DFT results

crystal & symmetry & functional & result \\
\hline
Re2 Ta3(110) surface & #139 & DFT-PBEsol & specific surface energy 3.30 J/m2 \\
C8H16Br2S2Se & #15 & r2SCAN+rVV10 & CBM effective mass 1.10 mₑ \\